GGA-PBEsol gives BeHf3 (P63/mmc) a density of electronic states g(E) within roughly 0.4 eV on either side of the Fermi level of 0.878 states/eV per atom, a VRH shear modulus G of 43.25 GPa, a VRH-averaged elastic modulus E of 114.7 GPa, an elastic stiffness coefficient c11 of 163.4 GPa, an elastic stiffness coefficient c12 of 86.29 GPa and an elastic stiffness coefficient c13 of 85.60 GPa.
r²SCAN predicts that CsCl-type AlCo (remark: doubtful) has a density of electronic states g(E) within roughly 0.4 eV on either side of the Fermi level of 0.372 states/eV per atom.